First-principles data

crystal & symmetry & functional & rms displacement along one axis at 0 K (Ba) [Å] & rms displacement along one axis at 0 K (Al) [Å] & rms displacement along one axis at 0 K (Se) [Å] & rms displacement along one axis at 0 K (S) [Å] \\
\hline
BaAl$_{2}$Se$_{2}$S$_{2}$ & Cccm, orthorhombic & r2SCAN+rVV10 & 0.042 & 0.053 & 0.045 & 0.055 \\